First-principles data

| Formula | Symmetry | Theory | Result |
|---|---|---|---|
| elpasolite Rb2NaYF6 | - | r2SCAN meta-GGA | ρ_calc 3.83 g/cm³; cohesion energy 4.78 eV atom⁻¹ |
| Nd2TiO2Se3 | C2/m, monoclinic | r2SCAN meta-GGA | ρ_calc 5.91 g/cm³; formation energy ΔEcp relative to the most competing phases 34 meV/atom |
| BaPt2O4 | P-1 | r2SCAN meta-GGA | ρ_calc 9.75 g/cm³; formation energy ΔEcp relative to the most competing phases -35 meV/atom; cohesion energy 4.96 eV atom⁻¹; DOS at EF 0.32 per eV per atom |
| Fe2Ni5Si (iron nickel silicide) | P4/mmm, tetragonal | r2SCAN meta-GGA | ρ_calc 8.30 g/cm³; formation energy ΔEcp relative to the most competing phases 33 meV/atom; cohesion energy 4.90 eV atom⁻¹; DOS at EF 0.55 per eV per atom |